DFT results

formula  space group  method  remark  magnetic moment [μB/formula unit]
monoclinic La2GaN3  C2/c, monoclinic  r²SCANh  -  0.00
monoclinic Co5Ge2Si3  C2/m, monoclinic  DFT-r2SCAN  doubtful: it relaxed to a cell whose proportions differ from the given one's by over 8%; another spin order may be lower  4.56
hexagonal Mn3NiSiO7  P63, hexagonal  PBE+U  another spin order may be lower  15.0
monoclinic CuCoInO4  P21/c, monoclinic  r²SCAN+U  -  0.00
L11 NiCu  -  DFT-PBEsol  -  0.09
monoclinic Rh5IrSe8  P2/m, monoclinic  DFT-r2SCAN  -  0.00
Cs2OsO2Cl4  I4/mmm  r²SCAN+rVV10  -  0.00
hexagonal TaNiB  P-62m, hexagonal  DFT-r2SCAN  -  0.00
monoclinic Zr4N5  P21/m, monoclinic  DFT-r2SCAN  -  0.00
tetragonal Y2TiIrSi2  P-4m2, tetragonal  SOGGA  another spin order may be lower  0.83
tetragonal CeCuOS  P4/nmm, tetragonal  DFT-r2SCAN  -  1.00
hexagonal Co2Au2InSb  P-6m2, hexagonal  DFT-PBEsol  another spin order may be lower  0.97